Hf-Ta-Mn compound HfTa₂Mn₃ in I4/mmm, no. 139, I4/mmm order with 67% unlike pairs by PBEsol+DMFT -> electronic heat capacity coefficient γ 18.576 mJ/(mol K²)
HfNbGe₂ (hafnium niobium germanide) in Imm2, no. 44 by PBEsol+DMFT -> electronic heat capacity coefficient γ 9.412 mJ/(mol K²)
Fe2Co in Cmmm by r2SCAN -> energy above hull 2 meV/atom, cohesive energy 4.85 eV/atom, states at Fermi level 0.37 per eV per atom, unenhanced Sommerfeld coefficient 2.64 mJ/(mol K²), density 8.27 g/cm³
Ni-Pd-Cu compound NiPdCu₄ in P4/mmm, no. 123 by r2SCAN -> energy above hull 60 meV/atom, cohesive energy 4.06 eV/atom, states at Fermi level 0.35 per eV per atom, unenhanced Sommerfeld coefficient 4.92 mJ/(mol K²), density 9.79 g/cm³
La-Mn-Al compound LaMnAl₄ in Cmcm, no. 63 by r2SCAN -> energy above hull 104 meV/atom, cohesive energy 3.91 eV/atom, states at Fermi level 0.48 per eV per atom, unenhanced Sommerfeld coefficient 6.84 mJ/(mol K²), density 4.28 g/cm³
Sr-Pd compound Sr₅Pd₃ in I4/mcm, no. 140 by r2SCAN -> energy above hull 24 meV/atom, cohesive energy 3.15 eV/atom, states at Fermi level 0.46 per eV per atom, unenhanced Sommerfeld coefficient 8.64 mJ/(mol K²), density 5.02 g/cm³
Y-Zn-Al compound Y₆ZnAl in I4/mmm, no. 139 by r2SCAN -> energy above hull 43 meV/atom, cohesive energy 3.91 eV/atom, states at Fermi level 0.70 per eV per atom, unenhanced Sommerfeld coefficient 13.12 mJ/(mol K²), density 4.54 g/cm³
Nb3Ti2Mo in Amm2 by PBEsol+DMFT -> electronic heat capacity coefficient γ 26.940 mJ/(mol K²)
Ni5PtCu4Ga2 in C2/m by PBEsol+DMFT -> electronic heat capacity coefficient γ 21.02 mJ/(mol K²)
Sm-Ga compound SmGa in Cmcm, no. 63 by r2SCAN -> states at Fermi level 0.68 per eV per atom, unenhanced Sommerfeld coefficient 3.20 mJ/(mol K²), density 7.22 g/cm³, net moment without 4f moments 0.29 μB per formula unit
Sr₂FeScO₅ (strontium iron scandium oxide) in Cmc2₁, no. 36 by r²SCAN+U -> isochoric heat capacity (50 K) 27.9 J/(mol K), isochoric heat capacity (100 K) 80.1 J/(mol K), isochoric heat capacity (200 K) 151.2 J/(mol K), isochoric heat capacity (298 K) 182.7 J/(mol K), isochoric heat capacity (600 K) 212.4 J/(mol K), isochoric heat capacity (1000 K) 219.6 J/(mol K)
Ca2Mg5Pt3 in Cmc21 by r2SCAN -> energy above hull 41 meV/atom, cohesive energy 3.71 eV/atom, states at Fermi level 0.42 per eV per atom, unenhanced Sommerfeld coefficient 9.9 mJ/(mol K²), density 6.23 g/cm³, formation energy with spin-orbit coupling -0.703 eV/atom
Ca-Mg-Ga compound Ca₄MgGa₃ in P4/mmm, no. 123 by r2SCAN -> energy above hull 61 meV/atom, cohesive energy 2.70 eV/atom, states at Fermi level 0.51 per eV per atom, unenhanced Sommerfeld coefficient 9.52 mJ/(mol K²), density 3.20 g/cm³
Sc₄CuC₂ (scandium copper carbide) in Cmcm, no. 63 by r2SCAN -> energy above hull 99 meV/atom, cohesive energy 5.47 eV/atom, states at Fermi level 0.48 per eV per atom, unenhanced Sommerfeld coefficient 7.98 mJ/(mol K²), density 3.95 g/cm³
Cu₅Ge₂ (copper germanide) in R3̄m, no. 166 by r2SCAN -> energy above hull 82 meV/atom, cohesive energy 3.81 eV/atom, states at Fermi level 0.31 per eV per atom, unenhanced Sommerfeld coefficient 5.04 mJ/(mol K²), density 8.14 g/cm³
Y-Ni-Ga compound YNiGa₂ in Cmmm, no. 65 by r2SCAN -> energy above hull 0.0 meV/atom, cohesive energy 4.32 eV/atom, states at Fermi level 0.45 per eV per atom, unenhanced Sommerfeld coefficient 4.24 mJ/(mol K²), density 6.69 g/cm³